First-principles data

Calculations on Nb$_3$TeI$_6$Br (No. 156) with rev-vdW-DF2 yield a vacuum level offset ΔE$_{vac}$ between the two sides of an isolated layer of 0.49 eV and a surface electron affinity of the freestanding monolayer of 4.59 eV.